Simulation summary

When Ra2MoF8 (#12) is calculated with r2SCAN+U, the N_v at room temperature is 1e+21 cm⁻³, the spacing between the uppermost valence band and the next one of like spin is 0.26 eV and the splitting between the highest spin-up and highest spin-down valence states is 1.71 eV. When RbCrF6 (R-3) is calculated with r2SCAN+U, the N_v at room temperature is 1.1e+21 cm⁻³, the spacing between the uppermost valence band and the next one of like spin is 1.35 eV and the splitting between the highest spin-up and highest spin-down valence states is 1.42 eV. We ran r2SCAN+U on Ba2VO4 (#14) and found that its N_v at room temperature is 1.2e+21 cm⁻³, its spacing between the uppermost valence band and the next one of like spin is 0.00 eV and its splitting between the highest spin-up and highest spin-down valence states is 2.99 eV. We ran r2SCAN+rVV10 on C2H6MnO6P2 (#2) and found that its N_v at room temperature is 2.4e+20 cm⁻³, its spacing between the uppermost valence band and the next one of like spin is 0.27 eV and its splitting between the highest spin-up and highest spin-down valence states is 2.42 eV. When CsSrVBr6 (#149) is calculated with r2SCAN+U+rVV10, the N_v at room temperature is 4.8e+20 cm⁻³, the spacing between the uppermost valence band and the next one of like spin is 0.05 eV and the splitting between the highest spin-up and highest spin-down valence states is 0.47 eV. When Pu2Br2Cl3 (#12) is calculated with r2SCAN+rVV10, the N_v at room temperature is 1.5e+21 cm⁻³, the spacing between the uppermost valence band and the next one of like spin is 0.00 eV and the splitting between the highest spin-up and highest spin-down valence states is 2.83 eV. We ran r2SCAN+rVV10 on RbUH2Br8 (#2) and found that its N_v at room temperature is 2.3e+21 cm⁻³, its spacing between the uppermost valence band and the next one of like spin is 0.37 eV and its splitting between the highest spin-up and highest spin-down valence states is 0.42 eV. We ran r²SCAN on CsCeF6 (P42/m) and found that its N_v at room temperature is 5e+20 cm⁻³, its spacing between the uppermost valence band and the next one of like spin is 0.00 eV and its splitting between the highest spin-up and highest spin-down valence states is 0.02 eV. When Li2CrV(PO4)2(OH)2 (P-1) is calculated with r2SCAN+U, the N_v at room temperature is 6.4e+20 cm⁻³, the spacing between the uppermost valence band and the next one of like spin is 0.00 eV and the splitting between the highest spin-up and highest spin-down valence states is 1.63 eV. We ran r2SCAN+rVV10 on Rb2Pa2Te5 (Cmce) and found that its N_v at room temperature is 1.1e+20 cm⁻³, its spacing between the uppermost valence band and the next one of like spin is 0.02 eV and its splitting between the highest spin-up and highest spin-down valence states is 0.51 eV. We ran r2SCAN+U on Mn3Cr3O8 (#12) and found that its N_v at room temperature is 9.8e+19 cm⁻³, its spacing between the uppermost valence band and the next one of like spin is 0.70 eV and its splitting between the highest spin-up and highest spin-down valence states is 0.33 eV. We ran r2SCAN+U on Co(SO4)2 (P1) and found that its N_v at room temperature is 7.1e+20 cm⁻³, its spacing between the uppermost valence band and the next one of like spin is 0.07 eV and its splitting between the highest spin-up and highest spin-down valence states is 0.05 eV. When MgTi3V5O16 (#1) is calculated with r2SCAN+U, the N_v at room temperature is 2.8e+20 cm⁻³, the spacing between the uppermost valence band and the next one of like spin is 0.06 eV and the splitting between the highest spin-up and highest spin-down valence states is 2.23 eV. When LiLa2CrO6 (#2) is calculated with r2SCAN+U, the N_v at room temperature is 8.9e+20 cm⁻³, the spacing between the uppermost valence band and the next one of like spin is 0.03 eV and the splitting between the highest spin-up and highest spin-down valence states is 1.28 eV. When RbMgPdCl6 (#5) is calculated with r2SCAN+rVV10, the N_v at room temperature is 4.6e+20 cm⁻³, the spacing between the uppermost valence band and the next one of like spin is 0.99 eV and the splitting between the highest spin-up and highest spin-down valence states is 0.97 eV. We ran r²SCAN on Ag2ZnF5 (#9) and found that its N_v at room temperature is 6.3e+20 cm⁻³, its spacing between the uppermost valence band and the next one of like spin is 0.00 eV and its splitting between the highest spin-up and highest spin-down valence states is 0.19 eV. When Tl2PbUSe4 (#10) is calculated with r2SCAN+rVV10, the N_v at room temperature is 1.5e+20 cm⁻³, the spacing between the uppermost valence band and the next one of like spin is 0.07 eV and the splitting between the highest spin-up and highest spin-down valence states is 0.17 eV. We ran r²SCAN on Zn3FeCr8Se16 (#160) and found that its N_v at room temperature is 8.4e+19 cm⁻³, its spacing between the uppermost valence band and the next one of like spin is 0.48 eV and its splitting between the highest spin-up and highest spin-down valence states is 0.41 eV. We ran r2SCAN+U on gaudefroyite (Ca4Mn3O3(BO3)3(CO3)) and found that its N_v at room temperature is 1.9e+20 cm⁻³, its spacing between the uppermost valence band and the next one of like spin is 0.00 eV and its splitting between the highest spin-up and highest spin-down valence states is 1.77 eV. When CoHF3 (#14) is calculated with r2SCAN+U+rVV10, the N_v at room temperature is 1.9e+21 cm⁻³ and the spacing between the uppermost valence band and the next one of like spin is 0.00 eV. When CoFe3(PO4)4 (Pm) is calculated with r2SCAN+U, the N_v at room temperature is 3.3e+20 cm⁻³, the spacing between the uppermost valence band and the next one of like spin is 0.06 eV and the splitting between the highest spin-up and highest spin-down valence states is 0.12 eV. We ran r2SCAN+U on KCeTiO4 (#129) and found that its N_v at room temperature is 1.4e+20 cm⁻³, its spacing between the uppermost valence band and the next one of like spin is 0.04 eV and its splitting between the highest spin-up and highest spin-down valence states is 2.86 eV. We ran r2SCAN+U on Sr2CrO4Cl (#57) and found that its N_v at room temperature is 8.6e+20 cm⁻³, its spacing between the uppermost valence band and the next one of like spin is 0.00 eV and its splitting between the highest spin-up and highest spin-down valence states is 2.06 eV. We ran r2SCAN+U on Sr2CrRuO6 (C2/m) and found that its N_v at room temperature is 4.7e+20 cm⁻³, its spacing between the uppermost valence band and the next one of like spin is 0.00 eV and its splitting between the highest spin-up and highest spin-down valence states is 0.06 eV. When K3LaU2S6 (#12) is calculated with r2SCAN+rVV10, the N_v at room temperature is 4.2e+20 cm⁻³, the spacing between the uppermost valence band and the next one of like spin is 0.00 eV and the splitting between the highest spin-up and highest spin-down valence states is 2.76 eV. When EuRhF6 (#2) is calculated with r²SCAN, the N_v at room temperature is 3e+20 cm⁻³, the spacing between the uppermost valence band and the next one of like spin is 0.04 eV and the splitting between the highest spin-up and highest spin-down valence states is 0.23 eV. We ran r²SCAN on Li2AmSiO4 (I-42m) and found that its N_v at room temperature is 3.3e+21 cm⁻³ and its spacing between the uppermost valence band and the next one of like spin is 0.00 eV. When KNiInCl6 (#149) is calculated with r2SCAN+U+rVV10, the N_v at room temperature is 5.7e+20 cm⁻³, the spacing between the uppermost valence band and the next one of like spin is 0.00 eV and the splitting between the highest spin-up and highest spin-down valence states is 0.27 eV. We ran r2SCAN+U on pyroxmangite (manganese metasilicate) (#2) and found that its N_v at room temperature is 3.1e+20 cm⁻³, its spacing between the uppermost valence band and the next one of like spin is 0.04 eV and its splitting between the highest spin-up and highest spin-down valence states is 0.02 eV. When ZnMnIn2O6 (#146) is calculated with r2SCAN+U, the N_v at room temperature is 8.5e+20 cm⁻³, the spacing between the uppermost valence band and the next one of like spin is 0.00 eV and the splitting between the highest spin-up and highest spin-down valence states is 0.05 eV. When CrPS (#198) is calculated with r²SCAN, the N_v at room temperature is 6.4e+19 cm⁻³, the spacing between the uppermost valence band and the next one of like spin is 0.00 eV and the splitting between the highest spin-up and highest spin-down valence states is 0.07 eV. We ran r2SCAN+rVV10 on C4H14F6N2O6P2U2 (#14) and found that its N_v at room temperature is 7.9e+20 cm⁻³, its spacing between the uppermost valence band and the next one of like spin is 0.00 eV and its splitting between the highest spin-up and highest spin-down valence states is 2.79 eV.